Computed values

We ran hybrid DFT (HSE06) on the magnesium-tantalum pair (Mg$_\text{Hf}$–Ta$_\text{Hf}$) in hafnia (Pca2$_1$) (remark: the host may rearrange around Mg_Hf–Ta_Hf(+1)) and found that its total magnetic moment in charge state +1 is 0 μ_B.

When In$_7$Sn$_3$ (C2/m) is calculated with DFT (r2SCAN), the free-carrier plasma frequency is 5.92 eV, the RMS Fermi velocity is 9.24 ×10⁵ m/s, the product of resistivity and mean free path is 13.9 ×10⁻¹⁶ Ω m², the minimum plasma energy ħω_p is 5.30 eV, the maximum plasma frequency is 6.21 eV and the resistivity–mean free path product along the best axis is 12.6 ×10⁻¹⁶ Ω m².

We ran DFT (PBEsol) on the (100) surface of Ta4N5 (I4/m) and found that its γ$_{surf}$ is 2.00 J/m2.

When L12 Pt3Sn (Pm-3m) (-1% biaxial strain in the (001) plane) is calculated with PET-OMat-S (machine-learned potential) (remark: without LO-TO splitting), the ω$_{max}$(Γ) is 172 cm^-1.

When the (111) surface of NaAg2 (Fd-3m) is calculated with DFT (r2SCAN), the E$_{vac}$ − E$_F$ is 3.07 eV.

We ran DFT (r2SCAN) on Nb$_2$Pd$_9$Sb (P4/mmm) and found that its principal EFG component V$_{zz}$ at the Nb site is 0.21 ×10²¹ V/m², its asymmetry parameter η of the Nb EFG tensor is 0.00, its magnitude of C$_Q$(Nb) is 1.60 MHz, its Nb NQR frequency ν$_{NQR}$ (highest line) is 0.266 MHz, its principal EFG component V$_{zz}$ at the Sb site is -1.23 ×10²¹ V/m² and its asymmetry parameter η of the Sb EFG tensor is 0.00.

When the Ni$_2$Ga$_3$/ZnO(0001) interface is calculated with DFT (r2SCAN), the γ$_{int}$ is 1.44 J/m2.

When 1T-vanadium dichloride is calculated with r2SCAN0, the computed smallest direct band-gap energy E$_g$,dir is 5.95 eV.

When La$_2$PtZn$_5$ (Cmcm) is calculated with DFT (r2SCAN), the R at λ = 450 nm is 52 %, the R at λ = 550 nm is 61 %, the R at λ = 633 nm is 65 % and the R at λ = 650 nm is 66 %.

When Bi$_2$In$_2$Te$_5$ (P-3m1) is calculated with r2SCAN+rVV10, the principal EFG component V$_{zz}$ at the Bi site is 1.18 ×10²¹ V/m², the asymmetry parameter η of the Bi EFG tensor is 0.00, the magnitude of C$_Q$(Bi) is 12.0 MHz, the Bi NQR frequency ν$_{NQR}$ (highest line) is 2.00 MHz, the principal EFG component V$_{zz}$ at the In site is 3.80 ×10²¹ V/m² and the asymmetry parameter η of the In EFG tensor is 0.00.

When a hydrogen interstitial (H$_\text{i}$) in ScInS$_3$ (Cmc2$_1$) (at the chemical potential limit most favorable to the defect) is calculated with r2SCAN+rVV10 with HSE06 band edges (remark: further charges may be stable), the formation energy (charge +1, Fermi level at VBM) is -0.32 eV and the formation energy (charge -1, Fermi level at VBM) is 3.50 eV.

When a fluorine interstitial (F$_\text{i}$) in amorphous La$_{20}$Al$_{20}$O$_{60}$ (arithmetic mean over sites) is calculated with hybrid DFT (HSE06) (remark: this method missed its lab check; a learned potential made the glass; only 2 of 6 sites gave a value), the vertical defect level above E$_v$, charge state 0 to -1 is 3.11 eV and the E$_{CBM}$ − ε$_{vert}$(0→-1) is 2.24 eV.